Computed values

Y4AlSe2S (P2/m) by r²SCAN -> distance to the convex hull 65 meV atom⁻¹, cohesive energy per atom 5.17 eV per atom, density of states at the Fermi energy 0.36 per eV per atom, band value of the electronic specific heat coefficient 6.72 mJ/(mol K²), theoretical density 4.91 g/cm³
Ca2Ag4ZnAl3 (P-4m2) by r²SCAN -> distance to the convex hull 73 meV atom⁻¹, cohesive energy per atom 3.01 eV per atom, density of states at the Fermi energy 0.52 per eV per atom, band value of the electronic specific heat coefficient 12.2 mJ/(mol K²), theoretical density 5.29 g/cm³
Y2Sn3 (P4/m) by r²SCAN -> distance to the convex hull 54 meV atom⁻¹, cohesive energy per atom 4.28 eV per atom, density of states at the Fermi energy 0.39 per eV per atom, band value of the electronic specific heat coefficient 4.65 mJ/(mol K²), theoretical density 6.68 g/cm³, ΔE_f with SOC -0.672 eV per atom
SrFe5P3 (Cmcm) by r²SCAN -> distance to the convex hull 61 meV atom⁻¹, cohesive energy per atom 4.41 eV per atom, density of states at the Fermi energy 0.50 per eV per atom, band value of the electronic specific heat coefficient 10.62 mJ/(mol K²), theoretical density 5.84 g/cm³
Sr6Ca7 (R-3m) by r²SCAN -> distance to the convex hull 7 meV atom⁻¹, cohesive energy per atom 1.95 eV per atom, density of states at the Fermi energy 0.59 per eV per atom, band value of the electronic specific heat coefficient 18.1 mJ/(mol K²), theoretical density 2.04 g/cm³
Sr2CaPdPt6B2 (R-3m) by r²SCAN -> distance to the convex hull 0.0 meV atom⁻¹, cohesive energy per atom 5.55 eV per atom, density of states at the Fermi energy 0.17 per eV per atom, band value of the electronic specific heat coefficient 4.8 mJ/(mol K²), theoretical density 12.21 g/cm³, ΔE_f with SOC -0.835 eV per atom
Am5S6 (C2/m) by r2SCAN+rVV10 -> distance to the convex hull 28 meV atom⁻¹, cohesive energy per atom 5.07 eV per atom, density of states at the Fermi energy 0.73 per eV per atom, band value of the electronic specific heat coefficient 18.9 mJ/(mol K²), theoretical density 8.33 g/cm³, ΔE_f with SOC -2.206 eV per atom
TaV2Ru (F-43m) by r²SCAN -> distance to the convex hull 64 meV atom⁻¹, cohesive energy per atom 6.19 eV per atom, density of states at the Fermi energy 0.55 per eV per atom, band value of the electronic specific heat coefficient 5.16 mJ/(mol K²), theoretical density 10.95 g/cm³, ΔE_f with SOC -0.292 eV per atom
Li2EuSi (Pmmn) by r²SCAN -> distance to the convex hull 0.0 meV atom⁻¹, cohesive energy per atom 2.86 eV per atom, density of states at the Fermi energy 0.42 per eV per atom, band value of the electronic specific heat coefficient 3.92 mJ/(mol K²), theoretical density 3.70 g/cm³
orthorhombic Fe3B by r²SCAN -> distance to the convex hull 80 meV atom⁻¹, cohesive energy per atom 5.15 eV per atom, density of states at the Fermi energy 0.43 per eV per atom, band value of the electronic specific heat coefficient 4.08 mJ/(mol K²), theoretical density 7.41 g/cm³ [lab value: Fe3B (phase not stated): density 7.383 g/cm³ (X-ray)]
Ba2ZnGa3Ge4 (P-4m2) by r²SCAN -> distance to the convex hull 57 meV atom⁻¹, cohesive energy per atom 3.38 eV per atom, density of states at the Fermi energy 0.22 per eV per atom, band value of the electronic specific heat coefficient 5.3 mJ/(mol K²), theoretical density 6.17 g/cm³
Sc3V3Ru10B4 (Amm2) by r²SCAN -> distance to the convex hull 0.0 meV atom⁻¹, cohesive energy per atom 6.27 eV per atom, density of states at the Fermi energy 0.64 per eV per atom, band value of the electronic specific heat coefficient 30.0 mJ/(mol K²), theoretical density 8.73 g/cm³